Calculated properties

## Hf2Ge in I4/mcm
PET-OMAD-S (machine-learned potential) results
volume of the conventional unit cell (12 atoms): 226.1 Å³

## Rb3RhCl2F4 in C2/m
r²SCAN results
volume of the conventional unit cell: 493.9 Å³
number of atoms in the cell: 20

## In2Ga2Al3P7 in R3m
PET-MAD-S 1.6 (machine-learned potential) results
volume of the conventional unit cell (hexagonal axes, 42 atoms): 918.8 Å³

## D019 Ni3Sn
OFR2 results
volume of the conventional unit cell: 99.60 Å³
number of atoms in the cell: 8
volume per atom: 12.45 Å³

## CsNaPaBr6 in P-31c
r2SCAN+rVV10 results
volume of the conventional unit cell (Z = 2): 747.5 Å³

## In3PSb2 in I-4m2
r²SCAN results
volume of the conventional unit cell: 382.1 Å³
number of atoms in the cell: 12
volume per atom: 31.84 Å³

## wurtzite gallium arsenide in P63mc
r2SCAN+D3(BJ) results
volume of the conventional unit cell: 90.29 Å³
number of atoms in the cell: 4

## MoSiGe in P3212
r²SCAN results
volume of the conventional unit cell: 127.5 Å³
number of atoms in the cell: 9
volume per atom: 14.17 Å³

## NiAu2Cu5 in Pmmm
PET-OMat-S (machine-learned potential) results
volume of the conventional unit cell (Z = 1): 106.8 Å³
volume per atom: 13.35 Å³

## Ta2NiAl3 in R-3m
r²SCAN results
volume of the conventional unit cell (hexagonal axes): 262.9 Å³
number of atoms in the cell: 18

## W2MoPd in P4/mmm
vdW-DF2 results
volume of the conventional unit cell: 67.60 Å³
number of formula units Z: 1

## LuZn2 in Imma
r2SCAN+rVV10 results
volume of the conventional unit cell: 218.8 Å³
number of formula units Z: 4

## ScGa2AlO6 in R3
CHGNet 0.3.0 (machine-learned potential) results
volume of the conventional unit cell (hexagonal axes): 303.1 Å³
number of formula units Z: 3

## Pt15RuSe16 in Fmmm
r²SCAN results
volume of the conventional unit cell: 2780 Å³
number of atoms in the cell: 128
volume per atom: 21.72 Å³

## SnSi7 in R3
PBEsol results
volume of the conventional unit cell (hexagonal axes): 462.8 Å³
number of atoms in the cell: 24
volume per atom: 19.28 Å³

## ScTe4 in P4/mcc
r²SCAN results
volume of the conventional unit cell: 323.8 Å³
number of atoms in the cell: 10
volume per atom: 32.38 Å³

## Al3Ga3AsP5 in Cm
WC results
volume of the conventional unit cell: 504.3 Å³
number of atoms in the cell: 24
volume per atom: 21.01 Å³

## LaIrPb2 in Cmcm
PET-OMat-S (machine-learned potential) results
volume of the conventional unit cell: 442.0 Å³
number of atoms in the cell: 16

## cobalt(II) selenide (CoSe) in P63/mmc
PET-OMat-S (machine-learned potential) results
volume of the conventional unit cell (Z = 2): 58.99 Å³

## Cs2AuAs in Cmcm
PET-MAD-S 1.6 (machine-learned potential) results
volume of the conventional unit cell (16 atoms): 596.1 Å³
volume per atom: 37.26 Å³

## TiNi5 in C2/m
r2SCAN+rVV10 results
volume of the conventional unit cell (12 atoms): 131.7 Å³

## spinel hafnium(IV) nitride
PBE results
volume of the conventional unit cell (Z = 8): 750.9 Å³

## Ti2CuAl5 in Pmmm
PBEsol results
volume of the conventional unit cell (Z = 1): 118.3 Å³
volume per atom: 14.79 Å³

## Ni3AuIn8 in Pm-3m
PBEsol results
volume of the conventional unit cell: 242.8 Å³
number of formula units Z: 1

## Ti5V2C2N5 in R3m
PBE results
volume of the conventional unit cell (hexagonal axes, 42 atoms): 398.2 Å³
volume per atom: 9.482 Å³

## Er2YCo in Pnma
PBE results
volume of the conventional unit cell (16 atoms): 400.8 Å³

## inverse perovskite Pr3SnN
r2SCAN+rVV10 results
volume of the conventional unit cell (5 atoms): 127.8 Å³

## In3Ga2As3Sb2 in Imm2
MACE-MPA-0 (machine-learned potential) results
volume of the conventional unit cell (20 atoms): 594.2 Å³
volume per atom: 29.71 Å³

## SnGa2O4 in Ama2
GFN1-xTB (tight binding) results
remark: doubtful: it relaxed to a cell whose proportions differ from the given one's by over 8%
volume of the conventional unit cell: 366.4 Å³
number of atoms in the cell: 28
volume per atom: 13.09 Å³

## orthorhombic AgCNS in Pnnm
MACE-MPA-0 (machine-learned potential) results
volume of the conventional unit cell (16 atoms): 347.8 Å³

## HfTiN2 in Pmmn
r²SCAN results
volume of the conventional unit cell (8 atoms): 85.22 Å³

## Al3PAs2 in P63mc
GFN1-xTB (tight binding) results
volume of the conventional unit cell: 258.0 Å³
number of atoms in the cell: 12